## wurtzite CdS (P63mc)
DFT-PBEsol results
unit-cell volume: 99.27 Å³
number of atoms in the cell: 4

## chromium zinc boride (Cr3ZnB) (Cmcm)
DFT-r2SCAN results
volume of the unit cell (20 atoms): 226.2 Å³

## intermetallic Nd2Mg7 (R-3m)
r²SCAN+rVV10 results
cell volume V (hexagonal axes, 54 atoms): 1406 Å³

## thallium ruthenium oxide (Tl12Ru12O41) (I-4m2)
DFT-r2SCAN results
volume of the conventional unit cell (Z = 2): 1608 Å³

## calcium oxide (CaO) (Pm-3m)
MACE-MPA-0 (machine-learned potential) results
unit cell volume: 25.42 Å³
number of atoms in the cell: 2
volume per atom: 12.71 Å³

## CdSe (Fm-3m)
MACE-MPA-0 (machine-learned potential) results
conventional cell volume: 189.3 Å³
number of atoms in the cell: 8

## Y2PaRh2 (C2/c)
DFT-PBEsol results
cell volume V: 458.6 Å³
number of formula units Z: 4

## Th2AlAu3 (P-6m2)
DFT-PBEsol results
conventional cell volume (6 atoms): 131.6 Å³
volume per atom: 21.93 Å³

## silver iodide (AgI2) (P21/c)
r²SCAN+rVV10 results
volume of the conventional unit cell: 448.4 Å³
number of atoms in the cell: 12

## CdSc2S4 (I-4)
DFT-r2SCAN results
unit cell volume (Z = 2): 376.7 Å³

## lanthanum cobalt germanide (La2Co2Ge) (R-3m)
DFT (LDA) results
unit cell volume (hexagonal axes): 342.7 Å³
number of atoms in the cell: 15
volume per atom: 22.85 Å³

## intermetallic Fe5Co3 (Im-3m)
EAM (force field) results
volume of the conventional unit cell (Z = 2): 183.2 Å³
volume per atom: 11.45 Å³

## matlockite-type BaClF
optB86b-vdW results
volume of the conventional unit cell: 137.8 Å³
number of atoms in the cell: 6

## YSc3C2Se2 (P3m1)
DFT-PBEsol results
unit cell volume: 134.3 Å³
number of formula units Z: 1

## RbScGeBr3Cl3 (P1)
PET-MAD-S 1.6 (machine-learned potential) results
unit cell volume: 306.4 Å³
number of formula units Z: 1
volume per atom: 34.05 Å³

## SbPOF8 (P21/c)
r²SCAN+rVV10 results
cell volume: 619.1 Å³
number of formula units Z: 4

## Nb4TaC2N3 (P-6m2)
MACE-MPA-0 (machine-learned potential) results
unit cell volume (Z = 1): 112.5 Å³
volume per atom: 11.25 Å³

## radium zirconium titanium oxide (Ra2ZrTiO6) (P4mm)
r²SCANh results
unit cell volume: 144.0 Å³
number of formula units Z: 1

## intermetallic Au3Ni4 (C2/m)
PET-OMat-S (machine-learned potential) results
unit cell volume (Z = 2): 193.8 Å³
volume per atom: 13.84 Å³

## intermetallic Co5Ag6Au (P3m1)
PET-OMat-S (machine-learned potential) results
volume of the unit cell (12 atoms): 181.2 Å³

## rutile (TiO2)
MACE-MPA-0+D3(BJ) (machine-learned potential) results
unit cell volume: 62.86 Å³
number of formula units Z: 2

## AgTlGe2As4 (I-4)
r²SCAN+rVV10 results
volume of the unit cell (16 atoms): 399.8 Å³

## ordered Ta0.5Nb1.5Au3 (Amm2)
DFT-PBEsol results
conventional cell volume (20 atoms): 340.0 Å³

## PtCu (Pm-3m)
DFT-HSE06 results
volume of the conventional unit cell (Z = 1): 26.99 Å³
volume per atom: 13.49 Å³

## In2Ga2AsP2Sb (P2)
DFT-PBEsol results
cell volume V: 203.0 Å³
number of formula units Z: 1

## palladium lead tin sulfide (Pd3PbSnS2) (R-3m)
DFT-r2SCAN results
cell volume (hexagonal axes, 21 atoms): 428.4 Å³

## rhenium manganese oxide (ReMn2O6) (P42/mnm)
PBE+U results
cell volume V (Z = 2): 203.8 Å³
volume per atom: 11.32 Å³

## intermetallic LaAuSn (P63mc)
DFT-PBEsol results
cell volume V (Z = 2): 151.5 Å³
volume per atom: 25.24 Å³

## Sr2Fe2O5 (Pbcm)
DFT-r2SCAN results
cell volume V: 970.4 Å³
number of formula units Z: 8

## lanthanum cadmium oxide (La2CdO2) (I4/mmm)
DFT-r2SCAN results
unit-cell volume: 228.8 Å³
number of formula units Z: 2
volume per atom: 22.88 Å³

## Be3Sb2P4 (P21)
r²SCAN+rVV10 results
volume of the conventional unit cell: 345.1 Å³
number of formula units Z: 2

## PbGeAs2 (Fdd2)
N12 results
remark: doubtful: it relaxed to a cell whose proportions differ from the given one's by over 8%
unit cell volume (32 atoms): 832.3 Å³